Simulation summary

We ran r²SCAN on NiO$_{4}$V (C2/m) and found that its cutoff MFP giving half of the total lattice thermal conductivity at 300 K by the BTE with the r2SCAN meta-GGA is 43.5 nm and its τ$_{4ph}$⁻¹/τ$_{tot}$⁻¹ for heat-carrying modes (r2SCAN-BTE, T = 300 K) is 7.8 %.